Compound; Case; Method; Unpaired electrons (charge +1); Unpaired electrons (charge 0); Unpaired electrons (charge -1)
NaCl-type strontium selenide; substitutional As on the Se site; r2SCAN+rVV10 with HSE06 band edges; 2; 1; 0.00